Task: estimate the r²SCAN result for ReLiNaCl6 in #163.
Answer: θCW -34 K